Task: estimate the r2SCAN+rVV10 result for NiTaTe2 [Pmna, No. 53].
Answer: tellurium 5p occupation number per atom 4.2 and occupied Te 5p band centre relative to EF -3.77 eV

Task: estimate the r2SCAN result for Au5CaMg [I-4m2, No. 119].
Answer: gold 5d occupation number per atom 9.8 and occupied Au 5d band centre relative to EF -4.59 eV

Q: What does r2SCAN+rVV10 give for La3Te5 [P6_3/mcm, No. 193]?
A: The lanthanum 5d occupation number per atom is 1.9, the lanthanum 4f occupation number per atom is 0.2, the occupied La 4f band centre relative to EF is -2.10 eV, the tellurium 5s occupation number per atom is 1.7, the occupied Te 5s band centre relative to EF is -11.25 eV and the tellurium 5p occupation number per atom is 4.4.

Q: What does r2SCAN give for Cu6InZn5 [Cmmm, No. 65]?
A: The indium 5p occupation number per atom is 3.3 and the occupied In 5p band centre relative to EF is -3.93 eV.

Task: estimate the r2SCAN+U+rVV10 result for copper(II) hexafluoroarsenate (Cu(AsF6)2) [P-1, No. 2].
Answer: copper 3d occupation number per atom 9.1, centre of gravity of the occupied Cu 3d states with respect to the top of the valence band -2.64 eV, arsenic 4s occupation number per atom 0.6, centre of gravity of the occupied As 4s states with respect to the top of the valence band -9.05 eV, arsenic 4p occupation number per atom 0.9 and centre of gravity of the occupied As 4p states with respect to the top of the valence band -5.12 eV

Q: What does r2SCAN+rVV10 give for (C6H12N10)Cl2 [P-1, No. 2]?
A: The carbon 2p occupation number per atom is 2.3, the centre of gravity of the occupied C 2p states with respect to the top of the valence band is -6.03 eV, the hydrogen 1s occupation number per atom is 0.5, the centre of gravity of the occupied H 1s states with respect to the top of the valence band is -7.57 eV, the nitrogen 2p occupation number per atom is 3.6 and the centre of gravity of the occupied N 2p states with respect to the top of the valence band is -5.71 eV.

Q: What does r2SCAN give for ThVO4Br [C2/m]?
A: The oxygen 2p occupation number per atom is 4.7, the centre of gravity of the occupied O 2p states with respect to the top of the valence band is -3.46 eV, the bromine 4p occupation number per atom is 5.3 and the centre of gravity of the occupied Br 4p states with respect to the top of the valence band is -1.34 eV.

Q: What does r2SCAN give for NiPtGa2 [C2/m]?
A: The gallium 4p occupation number per atom is 2.2 and the occupied Ga 4p band centre relative to EF is -4.43 eV.

Task: estimate the r2SCAN+rVV10 result for Mo3S4Te2 [P3m1, No. 156].
Answer: molybdenum 4d occupation number per atom 5.2, occupied Mo 4d band centre relative to EF -3.66 eV, tellurium 5s occupation number per atom 1.8, occupied Te 5s band centre relative to EF -11.64 eV, tellurium 5p occupation number per atom 4.0 and occupied Te 5p band centre relative to EF -3.61 eV

Task: estimate the r2SCAN+U+rVV10 result for Mn5O12Sn [C2/m, No. 12].
Answer: manganese 3d occupation number per atom 4.8, centre of gravity of the occupied Mn 3d states with respect to the top of the valence band -3.82 eV, tin 5s occupation number per atom 0.6, centre of gravity of the occupied Sn 5s states with respect to the top of the valence band -6.22 eV, tin 5p occupation number per atom 0.8 and centre of gravity of the occupied Sn 5p states with respect to the top of the valence band -4.18 eV

Task: estimate the r2SCAN+rVV10 result for CeK3Te8Y3 [R-3m, No. 166].
Answer: potassium 3p occupation number per atom 6.0, centre of gravity of the occupied K 3p states with respect to the top of the valence band -13.63 eV, cerium 5d occupation number per atom 2.1, cerium 4f occupation number per atom 1.1, centre of gravity of the occupied Ce 4f states with respect to the top of the valence band -0.57 eV and yttrium 4d occupation number per atom 1.8

Task: estimate the r2SCAN result for scheelite-type LuVO4 [I41/a].
Answer: oxygen 2p occupation number per atom 4.8 and centre of gravity of the occupied O 2p states with respect to the top of the valence band -2.38 eV